Simulation summary

## Ge3SeSTe in C2/c
DFT-PBEsol results
cell volume V: 530.4 Å³
number of atoms in the cell: 24

## TiSnSe2Te2 in Pm
r2SCAN+D3(BJ) results
cell volume V: 165.3 Å³
number of atoms in the cell: 6

## ferroelectric LiTaO$_3$
DFT-PBE results
cell volume V (hexagonal axes, 30 atoms): 325.2 Å³

## MnCoSn2O6 in R3
rigid-ion Morse (force field) results
cell volume V (hexagonal axes, 30 atoms): 351.0 Å³

## In$_5$AlP$_3$Sb$_3$ in Amm2
DFT-HSE06 results
cell volume V (Z = 2): 575.3 Å³

## Ca6Sb3Br2Cl in P31m
DFT-PBEsol results
cell volume V: 411.6 Å³
number of formula units Z: 1

## CrIr2 in Cm
MACE-MPA-0 (machine-learned potential) results
cell volume V: 163.4 Å³
number of formula units Z: 4

## Y$_2$MgMoO$_6$ in Pmmn
DFT-r2SCAN results
cell volume V: 261.8 Å³
number of atoms in the cell: 20
volume per atom: 13.09 Å³

## Li$_6$HgCl$_8$ in Fm$\bar{3}$m
DFT-PBE results
cell volume V: 1156 Å³
number of formula units Z: 4

## alpha-BaZrP$_2$O$_8$ in C2/m
CHGNet 0.3.0+D3(BJ) (machine-learned potential) results
cell volume V (24 atoms): 365.7 Å³

## NiSnF$_6$ in R$\bar{3}$
DFT (LDA) results
cell volume V (hexagonal axes): 280.8 Å³
number of atoms in the cell: 24

## zinc-blende GeC in F-43m
DFT (LDA) results
cell volume V: 93.91 Å³
number of formula units Z: 4
volume per atom: 11.74 Å³

## Ag$_2$CdGeS$_2$Se$_2$ in Fmm2
SevenNet-l3i5 (machine-learned potential) results
cell volume V: 816.1 Å³
number of atoms in the cell: 32
volume per atom: 25.50 Å³

## CaMg$_3$Nb$_5$ in I4mm
DFT-r2SCAN results
cell volume V (Z = 2): 384.8 Å³

## V$_{12}$Sn$_3$P in Pmmm
DFT-r2SCAN results
cell volume V (Z = 1): 232.8 Å³

## Sc$_2$Os$_2$O$_7$ in Fd$\bar{3}$m
DFT-r2SCAN results
cell volume V (88 atoms): 972.7 Å³

## Ca$_6$SnPbO$_2$ in Fm$\bar{3}$m
DFT-PBE results
cell volume V (40 atoms): 916.3 Å³

## W$_3$Se$_5$S$_5$ in P2$_1$
r2SCAN+rVV10 results
cell volume V (78 atoms): 1773 Å³

## Ta$_2$MoO$_8$ in Cmmm
DFT (LDA) results
cell volume V (22 atoms): 296.7 Å³

## MoAs in P$\bar{6}$m2
DFT-r2SCAN results
cell volume V (Z = 1): 32.28 Å³

## Rb$_3$Ta$_2$AsS$_{11}$ in Cc
r2SCAN+rVV10 results
cell volume V (68 atoms): 1756 Å³

## Ca3Pt2 in R-3
DFT-r2SCAN results
cell volume V (hexagonal axes): 1125 Å³
number of atoms in the cell: 45

## Pt$_7$B$_3$ in P6$_3$mc
DFT-r2SCAN results
cell volume V: 259.8 Å³
number of atoms in the cell: 20
volume per atom: 12.99 Å³

## Na$_2$CrMoS$_4$ in R$\bar{3}$m
DFT-r2SCAN results
cell volume V (hexagonal axes): 439.9 Å³
number of formula units Z: 3

## CdAl$_4$AsP$_3$S in Pm
DFT-PBEsol results
cell volume V: 432.8 Å³
number of formula units Z: 2

## In$_2$Ga$_7$ in P$\bar{3}$1m
DFT-r2SCAN results
cell volume V (Z = 1): 184.5 Å³

## D019 Mg$_3$Al
revPBE+D3(BJ) results
cell volume V: 155.2 Å³
number of formula units Z: 2

## AuHg$_8$As$_{15}$ in Cm
r2SCAN+rVV10 results
cell volume V: 1129 Å³
number of atoms in the cell: 48

## Sr$_2$SnTiO$_6$ in P4/mmm
DFT-PBEsol results
cell volume V (Z = 1): 126.1 Å³

## AcTe in Fm-3m
r2SCAN+rVV10 results
cell volume V (8 atoms): 296.7 Å³
volume per atom: 37.09 Å³

## TaW$_2$Co$_2$NiB$_3$ in P2$_1$/c
DFT (LDA) results
cell volume V (36 atoms): 360.7 Å³

## Cu3Ni3Sb2 in Fmmm
SG4 results
cell volume V: 422.0 Å³
number of formula units Z: 4